First-principles data

r²SCAN run on orthorhombic CaCl2 (Pnnm) finished: unit cell volume (6 atoms) = 168.5 Å³
r2SCAN+U run on monoclinic thallium chromium vanadium chloride TlCrVCl6 (C2/m) finished: unit cell volume (Z = 2) = 487.3 Å³, volume per atom = 27.07 Å³
PBE run on tetragonal intermetallic BaRuBi2 (I4/mmm) finished: conventional cell volume (16 atoms) = 502.7 Å³
revPBE run on double perovskite Sr2YNbO6 finished: cell volume (Z = 2) = 292.6 Å³
PBEsol run on hexagonal ordered Co2Si0.5Ge0.5 (P-6m2) finished: unit-cell volume (6 atoms) = 64.25 Å³, volume per atom = 10.71 Å³
r²SCAN run on NaPbTaO5 (C2/c) finished: conventional cell volume (32 atoms) = 468.5 Å³
r2SCAN+rVV10 run on defect chalcopyrite HgGa2S4 (I-4) finished: volume of the conventional unit cell = 313.4 Å³, number of formula units Z = 2
r2SCAN+U run on ZnNiCr4O8 (Cm) finished: unit cell volume (28 atoms) = 289.2 Å³